crystal, symmetry, functional, result
Au5Ag2Sb, Cmmm, r²SCAN, "electrons per atom (filled shells, Ag 4d) 9.9; band centre from the Fermi level (filled shells, Ag 4d) -4.59 eV; electrons per atom (filled shells, Au 5d) 9.8; band centre from the Fermi level (filled shells, Au 5d) -4.34 eV; electrons per atom (filled shells, Sb 5s) 1.9; band centre from the Fermi level (filled shells, Sb 5s) -9.33 eV"
Pt2K3RbAs2, Pm, r2SCAN+rVV10, "electrons per atom (filled shells, As 4s) 1.7; band centre from the Fermi level (filled shells, As 4s) -10.51 eV; electrons per atom (filled shells, As 4p) 4.2; band centre from the Fermi level (filled shells, As 4p) -2.26 eV"